## SrSmMnO4 in I4mm
r²SCAN+U results
cell volume per atom: 13 Å3/atom

## LaYAg2 in P4/mmm
r2SCAN meta-GGA results
perceptual lightness L*: 74
color coordinate a*: 9
CIE b*: 0.00
CIELAB chroma C*: 9

## SnBr2 in Pnma, [001] axis strained uniaxially by -3%
rev-vdW-DF2 results
harmonic mean of the directional hole effective masses: 0.769 mₑ
elastic strain energy: 1.119 meV per atom
longitudinal stress in uniaxial tension (+) or compression (−): -0.402 GPa

## Fm-3m CoSi2(111) on R-3m Sb2Te2Se(0001)
r²SCAN+rVV10 results
minimum atom–atom distance between film and substrate: 3.13 angstrom
potential step due to the interface dipole: 0.537 eV

## Mg2In5 in P4/mbm
r2SCAN meta-GGA results
Re(ε) at 633 nm: -32
imaginary part of the dielectric constant at a wavelength of 633 nm: 16

## TiCoIn in Cmcm
r2SCAN meta-GGA results
cell volume per atom: 17 Å3/atom

## Ti2Fe3As2 in R3m
HSE06 hybrid DFT results
computed band gap: 1.7 eV

## Ba2LaHfO6 in C2/m
r2SCAN meta-GGA results
resistivity × MFP, worst axis: 33.2 ×10⁻¹⁶ Ω m²
transport spin polarization: -100 %

## CrPSe3S in C2/m, temperature: 300 K
r²SCAN+rVV10 results
a-axis lattice thermal conductivity: 8.6 W/mK
κL along b: 5.6 W/mK
lattice thermal conductivity along the c axis: 1.4 W/mK

## Ni2Ge in P63/mmc
r2SCAN meta-GGA results
electronic DOS in a window of about ±0.2 eV centered on the Fermi energy: 0.584 states/eV per atom

## pyrite-type PtSb2 in Pa-3, holes
r²SCAN+SOC results
remark: The undoped crystal's own electrons and holes change the coefficient by 10 μV/K or more up to 10¹⁹ per cm³ at 300 K, up to 10²⁰ at 600 K and up to 10²⁰ at 900 K, and the second set's often at heavier doping and lower temperature too. Those values hang on the gap, and on giving electrons and holes the same relaxation time. HSE06 gives these bands a gap of 0.11 eV
maximum PF/τ at 300 K: 37 ×10¹⁰ W/(m K² s)
maximum PF/τ at 600 K: 80 ×10¹⁰ W/(m K² s)
maximum PF/τ at 900 K: 96 ×10¹⁰ W/(m K² s)

## Rb2PdSe16 in P-4b2
r²SCAN+rVV10 shifted to the HSE06 gap results
long-wavelength refractive index: 2.94
electronic part of the relative permittivity (εel): 8.64
refractive index at 589 nm: 3.78
optical anisotropy Δn in the long-wavelength limit: 0.373
birefringence at 589 nm: 0.059
E_onset (direct absorption, α = 1/μm): 1.86 eV

## CdZn3S4 in Amm2
GGA-PBEsol results
enthalpy of formation: -0.8 eV/atom

## KSeO2Cl in P21/m
r²SCAN shifted to the HSE06 gap results
computed energy difference ΔE (absorption onset minus band gap): 0.04 eV
E_onset (direct absorption, α = 10/μm): 3.05 eV
α_direct at λ = 589 nm: 0.00 per μm
photovoltaic efficiency limit of a 0.5 μm film from direct optical transitions: 4.5 %

## Ag3HfF7 in Cm
r2SCAN meta-GGA results
convex hull distance ΔE_hull: 14 meV per atom
cohesion energy: 4.42 eV/atom
crystallographic density Dx: 6.64 g/cm³
formation energy with SOC: -2.495 eV/atom

## Au7ZnAl2 in I4/mmm
r2SCAN meta-GGA results
resistivity × MFP, worst axis: 12.4 ×10⁻¹⁶ Ω m²